Calculations on AgLa4Te3 [P2/c, No. 13] with r2SCAN+rVV10 yield a density of 6.56 g/cm³, an energy above competing phases of 39 meV/atom, a cohesive energy of 4.85 eV/atom and a states at Fermi level of 0.82 per eV per atom.
With r2SCAN, we obtain for NiRh4 [I4/m] an elastic constant (C16) of -31.7 GPa.
With PET-OMat-S (machine-learned potential), we obtain for CuCdLa2 [Amm2, No. 38] a bulk modulus of 42 GPa.
Calculations on Ga4Au3CuCa2 [P-4m2, No. 115] with r2SCAN yield a permittivity at 633 nm (ε1) of -12 and a permittivity at 633 nm (ε2) of 20.
Calculations on Sr2Cu3GaGe4 [P-4m2] with r2SCAN yield a shear modulus of 36.5 GPa, a Young's modulus of 94.4 GPa, a Poisson ratio of 0.29, a density of 6.39 g/cm³, a hydrostatic bulk modulus of 75.9 GPa and a universal anisotropy index of 0.23.
Calculations on Ca3TeO6 [R-3, No. 148] (at 300 K) with r2SCAN yield a cubic forces at classical thermal displacements percent of harmonic of 14, a four phonon percent of heat carrying phonons scattering of 3 and a tunnelling percent of conductivity of 4.
Calculations on a Li dopant on a Cd site (Li_Cd) in AlCdCuTe3 [Cm, No. 8] with r2SCAN+rVV10 with HSE06 band edges yield a unpaired electrons (charge 0) of 1 and a unpaired electrons (charge -1) of 0.00.
With r2SCAN+rVV10 with HSE06 band edges, we obtain for a K dopant on a Ba site (K_Ba) in In2Ba4Te2Se5 [P4/mbm, No. 127] (site 4e at 0 0 0.29, in the growth that favours it most) (remark: further charges may be stable) a formation energy with Fermi level at valence band top (charge 0) of 0.78 eV and a formation energy with Fermi level at valence band top (charge -1) of 1.27 eV.
Calculations on SnRu2Sc [P4/mmm, No. 123] with r2SCAN yield a mean Bader basin volume (Sc) of 9.9 Å³, a mean Bader basin volume (Ru) of 19.9 Å³ and a mean Bader basin volume (Sn) of 15.7 Å³.
With r2SCAN+rVV10 with HSE06 band edges, we obtain for Ca4P2O(001) deposited on TiO2(100) (P42/mnm) a valence offset (film less substrate) of 2.64 eV and a conduction offset (film less substrate) of 1.30 eV.
With r2SCAN+rVV10, we obtain for CaBiO2(NO3) [Imm2] (remark: has imaginary modes; without LO-TO splitting) a highest zone-center phonon frequency of 1455 cm-1.
With r2SCAN, we obtain for InPtNiMg [F-43m, No. 216] a unscreened plasma energy of free electrons of 6.83 eV, a lowest plasmon of 13.49 eV, a plasmonic quality −ε1/ε2 at 633 nm of 0.03, a sunlight absorbed by an opaque piece of 35 %, a daylight through a 10 nm film of 30 % and a mean interband ε2 from 800 to 2500 nm of 10.
Calculations on n-type conduction in double perovskite SmBa2SbO6 with r2SCAN + spin-orbit coupling yield a highest power factor over relaxation time (with a coefficient of at least 100 microvolt per K, 300 K) of 4.9 ×10¹⁰ W/(m K² s) and a highest power factor over relaxation time (with a coefficient of at least 100 microvolt per K, 600 K) of 32 ×10¹⁰ W/(m K² s).
Calculations on C14H14AgN5O3 [P2/c, No. 13] with r2SCAN+rVV10 yield an electron mass within layers of 3.6 m_e, an electron density of states mass of 6.6 m_e, an effective density of conduction states at 300 K of 4.2e+20 per cm³, a distance to the next conduction band of 0.00 eV, a hole mass of 7.7 m_e and a hole mass within layers of 5.4 m_e.
With r2SCAN, we obtain for BaPb2O3 [P-3] a density-of-states mass of the electrons of 5.02 mₑ, a density-of-states mass of the holes of 3.90 mₑ, a mean hole mass in r2SCAN of 2.31 mₑ, an electrons' least distance to the next band, among the states near their edge of 0.22 eV, an electron mass in the lightest direction of 1.63 mₑ and an electron mass in the heaviest direction of 3.61 mₑ.
Calculations on Sr2Au4ZnGa3 [P-4m2] with r2SCAN yield a states at Fermi level with spin-orbit coupling of 0.49 per eV per atom.
With r2SCAN, we obtain for CaLaRh4Sn2 [P-6m2] a plasma frequency of 3.78 eV, a rms Fermi velocity of 4.45 ×10⁵ m/s, a resistivity times mean free path of 16.4 ×10⁻¹⁶ Ω m², a lowest plasma frequency of 2.56 eV, a highest plasma frequency of 4.26 eV and a resistivity times mean free path along best axis of 13.7 ×10⁻¹⁶ Ω m².
With r2SCAN with HSE06 band edges, we obtain for the K vacancy (V_K) in Y2K5Si4O13F [P21/m, No. 11] (site 2e at 0.3 0.25 0.49) (remark: further charges may be stable) an emission width at 300 K (electron capture at charge 0) of 0.75 eV.
Calculations on RuCs2Br2F4 [Fmmm, No. 69] with r2SCAN+rVV10 shifted to the HSE06 gap yield a refractive index at long wavelengths of 1.81, an electronic permittivity of 3.26, a refractive index at 589 nm of 1.86, a birefringence at long wavelengths of 0.341, a birefringence at 589 nm of 0.424 and an onset of direct absorption at 1 per μm of 3.34 eV.
With r2SCAN, we obtain for InRh5Zr2B2 [P4/mbm, No. 127] a unscreened plasma energy of free electrons of 3.96 eV, a least unscreened plasma energy over polarisations of 1.92 eV, a lowest plasmon of 13.46 eV, a sunlight absorbed by an opaque piece of 46 %, a daylight through a 10 nm film of 26 % and a width of hyperbolic range of 0.00 eV.
Calculations on chalcopyrite ZnGeAs2 [I-42d, No. 122] with HSE06 yield a formation energy of -0.2 eV/atom. In the lab, it shows a formation enthalpy of -73.2 kJ/mol.
Calculations on CdLi2P4O12 [Pnma, No. 62] with r2SCAN yield an energy above hull of 4 meV/atom, a cohesive energy of 5.05 eV/atom and a density of 3.23 g/cm³.
Calculations on ZnRh2Ni6 [C2/m, No. 12] with r2SCAN yield an elastic constant (C46) of 7.5 GPa.
Calculations on (Hf0.52Ti0.48)O2 glass with r2SCAN+rVV10 (remark: a learned potential made the glass) yield a harmonic heat capacity (100 K) of 0.146 J/(g K), a harmonic heat capacity (150 K) of 0.226 J/(g K), a harmonic heat capacity (200 K) of 0.290 J/(g K), a harmonic heat capacity (250 K) of 0.339 J/(g K), a harmonic heat capacity (300 K) of 0.375 J/(g K) and a harmonic heat capacity (400 K) of 0.421 J/(g K).
With r2SCAN, we obtain for Na4Pa3UN8 [R-3m] a mean electron effective mass of 18.00 m_e.
With HSE06, we obtain for AlH2P3O10·2H2O [P2/c, No. 13] a theoretical band gap of 7.8 eV.
Calculations on a Li dopant on a Sr site (Li_Sr) in Zn2SrAs2 [P-3m1, No. 164] (in the growth that favours it most) with r2SCAN with HSE06 band edges yield a formation energy with Fermi level at valence band top (charge 0) of 0.44 eV and a formation energy with Fermi level at valence band top (charge -1) of 0.46 eV.
With HSE06, we obtain for Np3GdK4O12 [Im-3m, No. 229] a theoretical band gap of 2.6 eV.
Calculations on Co2YSi2 [I4/mmm, No. 139] (at 20 GPa) with r2SCAN+rVV10 yield a volume of 13 Å³/atom.
With r2SCAN+rVV10, we obtain for C6H4BrNO2 [P21/c, No. 14] an electron mass (along b) of 5.2 m_e, an electron mass (at 14° from the normal to the bc plane) of 9.2 m_e and an electron mass (at 14° from c) of 31 m_e.
With r2SCAN and HSE06, we obtain for ReTb3O7 [Amm2, No. 38] an electronic permittivity of 4.49, an ionic permittivity of 15.7, a refractive index of 2.12, a birefringence of 0.036, a reflectance below the gap of 0.129 and an electronic polarisability of 18.5 Å³ per formula unit.
Calculations on F on O's site in BiTeO4 [C2] (site 4c at 0.1 0.3 0.36, in the growth that favours it most) with r2SCAN with HSE06 band edges yield a formation energy with Fermi level in mid gap of 0.12 eV.